Computed values

- rhombohedral Bi(IO₃)₃ [R3̄]: r2SCAN, of the electrons alone, at long wavelengths optical anisotropy Δn 0.204, optical refractive index 2.083
- orthorhombic SnBrF [Cmce]: r2SCAN, of the electrons alone, at long wavelengths optical anisotropy Δn 0.243, optical refractive index 2.172
- NaSc(SO4)2 [C2/m]: r2SCAN, of the electrons alone, at long wavelengths optical anisotropy Δn 0.063, optical refractive index 1.631 [experiment: NaSc(SO4)2 (β): refractive index 1.569 (single crystal, at 589 nm, greatest principal value)]
- monoclinic VO₂(OH) [Cc]: r2SCAN, of the electrons alone, at long wavelengths optical anisotropy Δn 0.420, optical refractive index 2.389